DFT (r2SCAN) predicts that Mg3Au2In (space group Pmc21) has an Im ε_inter at ħω = 3 eV of 8.4 and an Im ε_inter at ħω = 5 eV of 2.5.

DFT (r2SCAN) predicts that Mg2Pt3Cu2 (space group Cmmm) has a ρλ figure of merit along the worst transport axis of 14.8 ×10⁻¹⁶ Ω m².

DFT (r2SCAN) predicts that the (010) surface of CuWO3F2 (space group P21/m) (ending in half a plane of Cu over OF, from the bulk band edges) has a valence band maximum below the vacuum level of 8.4 eV.

r2SCAN+rVV10 gives Bi1 S3 Sb1 (space group Pnma) a formation energy of -0.4 eV per atom.

DFT (r2SCAN) predicts that Ir-193 Mossbauer data on Ba1 Ir2 P2 (space group C2/c) has an Ir isomer shift relative to Ir metal of 0.11 mm/s.

r2SCAN+rVV10 with HSE06 band edges gives interstitial H in InSiTe3 (space group C2/m) (in the growth that favours it most) (remark: further charges may be stable) a formation energy at the VBM for charge state +1 of 0.85 eV and a formation energy at the VBM for charge state -1 of 2.82 eV.

DFT (r2SCAN) gives KNaZnH4 (space group P21/m) a Na quadrupolar coupling constant CQ (absolute value) of 1.57 MHz, a highest nuclear quadrupole resonance frequency of sodium of 0.805 MHz, a Vzz(Zn) of 1.51 ×10²¹ V/m², a zinc electric field gradient (EFG) asymmetry parameter of 0.54, a Zn quadrupolar coupling constant CQ (absolute value) of 4.46 MHz and a highest nuclear quadrupole resonance frequency of zinc of 1.27 MHz.

r2SCAN+rVV10 predicts that O6 Pd1 Sr1 Te1 (space group P-31c) has a magnetization M of 0.0 Bohr magnetons per atom.

r2SCAN + SOC gives MoCoNi3 (space group Cm) a spin-only magnetisation of 0.44 T.

PBEsol+U+SOC predicts that Ga6 La1 Pd1 (space group P4/mmm) (remark: doubtful) has a DOS within ~0.2 eV of EF of 0.297 states/eV per atom.

r2SCAN with HSE06 band edges gives N on Sb's site in half-Heusler NbRuSb (space group F-43m) a FWHM at 300 K of the luminescence from hole capture by a centre of charge -1 of 0.30 eV.

r2SCAN and r2SCAN+rVV10 predicts that C4H9NaO7 (space group P-1) has an ion-clamped dielectric constant of 2.33, an ionic permittivity of 1.82, an index of refraction of 1.52, a birefringence of 0.226, a reflectance R (hν < Eg) of 0.043 and an electronic polarisability of 13.9 Å³ per formula unit.

r2SCAN+U gives Li6 Mn2 O7 (space group C2/c) a highest magnetic moment on any atom of 2.52 Bohr magnetons, a volume magnetization μ0M of 0.00 T and an energy change from FM to the most stable non-FM ordering of -13 meV per magnetic atom.

hybrid DFT (HSE06) gives Ni1 O8 Pt3 (space group P-3m1) (+2.25% (0001) biaxial strain) a calculated bandgap of 1.9 eV.

r2SCAN+D3(BJ)-ATM predicts that Na7SbO6 (space group R3) has a frequency of the lowest Γ-point optical mode (negative values denote imaginary frequencies) of 77.74 cm-1, an average electronic part of the relative permittivity of 2.887, a directionally averaged long-wavelength refractive index of 1.699 and a birefringence n∥ − n⊥ relative to the optic axis of -0.012.

DFT (r2SCAN) gives Ba2Sr6Ca (space group C2/m) a dNN(Sr–Ca) of 4.06 Å, a shortest Sr–Sr distance of 4.16 Å and a dNN(Ba–Sr) of 4.24 Å.